Simulation summary

Calculations on TiRhCoIn in I-4m2 with HSE06 yield a magnetic moment of 0.00 μB per formula unit. Calculations on HoInGe2O7 in C2 with HSE06 (remark: 4f moments left out) yield a magnetic moment of 0.00 μB/formula unit. With r2SCAN+rVV10, we obtain for trigonal Al7O2 in P-3m1, no. 164 a total magnetic moment of 0.00 μB/formula unit. Calculations on orthorhombic SmPdAu2 in Pmmn, no. 59 with r2SCAN (remark: 4f moments left out) yield a total magnetic moment of 0.00 μB/formula unit. Calculations on orthorhombic PbTi2O5 in Pmmn, no. 59 with r2SCAN+U yield a net moment per formula unit of 0.00 μB. Calculations on tetragonal Y2Ni6In in I41/amd, no. 141 with r2SCAN yield a total spin moment per formula unit of 0.00 μB. Calculations on cubic Nb6BiTe in Pm-3, no. 200 with r2SCAN yield a total magnetic moment per formula unit of 0.00 μB. With PBEsol, we obtain for tetragonal CrCoPt6 in P4mm, no. 99 a net moment of 0.00 μB/formula unit. With r2SCAN+U, we obtain for monoclinic KNiRuO4 in Pm, no. 6 a total magnetic moment of 1.00 μB/formula unit. With r2SCAN, we obtain for rhombohedral LaBO3 in R-3c, no. 167 a total magnetic moment of 0.00 μB per formula unit. With r2SCAN+rVV10, we obtain for monoclinic Rb4P2Se9 in C2/c, no. 15 a total magnetic moment of 0.00 μB per formula unit. Calculations on rhombohedral CaZnAsH in R-3m, no. 166 with r2SCAN yield a magnetic moment of 0.00 μB/formula unit. Calculations on tetragonal FeAu8 in I4/mmm, no. 139 with PBEsol (remark: other calculations of this phase find no net moment) yield a net magnetic moment of 3.10 μB/formula unit. Calculations on monoclinic BaCuNiF6 in C2, no. 5 with PBEsol (remark: another spin order may be lower) yield a magnetic moment of 3.00 μB/formula unit. With r2SCAN, we obtain for trigonal Ba5Al4Ge2O7 in P-31c, no. 163 a magnetic moment per formula unit of 0.00 μB. Calculations on B19 TiAu martensite with PBEsol (remark: other calculations of this phase find no net moment) yield a magnetic moment of 0.52 μB/formula unit.